Calculated properties

compound, symmetry, case, method, remark, net spin moment [Bohr magnetons per atom], experimental value
tetragonal Ir5WV4, P4/mmm, -, r2SCAN, -, 0.16, -
orthorhombic Li2B2S5, Cmcm, -, r2SCAN+rVV10, -, 0.00, -
hexagonal In3PtPu3Ge2, P-62m, -, r2SCAN, -, 1.89, -
gasparite-(Ce) (cerium arsenate), -, -, r2SCAN+U, -, 0.17, -
hexagonal Ir2Ni3La, P6/mmm, -, r2SCAN, -, 0.00, -
monoclinic titanium tritelluride, P21/m, -, r2SCAN+rVV10, -, 0.00, -
Sc3Co2Pd4Sn3, I4/mmm, -, r2SCAN, the magnetic order is undecided, 0.21, -
Mg2Mn3TiS8, C2/m, -, r2SCAN, -, 0.25, -
tetragonal Zr3Si3TeSe2, P4/nmm, -, r2SCAN+rVV10, -, 0.00, -
tetragonal InNb3Ti4, P4/mmm, -, r2SCAN, -, 0.00, -
monoclinic PaYCs2S4, P2/m, -, r2SCAN+rVV10, -, 0.00, -
ScHfInGa, P4mm, -, r2SCAN, -, 0.15, -
Rb3PuF6, P21/c, -, r2SCAN, -, 0.50, -
hexagonal ordered Sc5Ge1.5Si1.5, P-62m, -, r2SCAN, -, 0.00, -
cubic FeVMnSi, F-43m, periodic 1/1 multilayer, PBEsol, not the ground state, 0.80, -
orthorhombic arsenic telluride, Pnma, -, HSE06+D3, -, 0.00, -
orthorhombic Ti15InO32, Amm2, -, r2SCAN+U, the magnetic order is undecided, 0.02, -
rhombohedral AmAs, R-3m, -, SCAN+rVV10, not the ground state, 0.00, -
tetragonal IrCoMn2Ti2Ge2, P-4m2, -, r2SCAN, -, 0.00, -
Y3FeC4, Immm, -, r2SCAN, -, 0.00, -
hexagonal PtCoFe, P63/mmc, external pressure of 6 GPa, PBEsol, -, 1.61, -
Cs3RbMn2Cl8, P-3m1, -, r2SCAN+U+rVV10, -, 0.00, -
K3Zn7TlSn6Sb10, R3c, -, HSE06, -, 0.00, -
monoclinic Sc5Ge2, C2/c, -, r2SCAN, -, 0.00, -
Eu4MgSe2Te3, R3m, -, PBEsol, -, 2.79, -
Ir2Co2PdAl5, C2/m, -, optB88-vdW, -, 0.09, -
monoclinic Mg4BAsSe4, Cm, -, r2SCAN+rVV10, -, 0.00, -
orthorhombic barium cuprate, Cmcm, -, r2SCAN, -, 0.00, -
monoclinic Co2Y2Si, C2/c, -, r2SCAN, -, 0.00, -
ReB2-type manganese diboride, -, -, r2SCAN, -, 0.00, "MnB2 (AlB2 type, P6/mmm): saturation moment per atom 0.0833 μB (bulk magnetic measurements)"
orthorhombic RhNi6V, Amm2, -, r2SCAN, -, 0.29, -
CrOCl, -, "sheet, -1% uniaxial strain in its plane, at right angles to a shortest lattice vector", r2SCAN, -, 1.00, -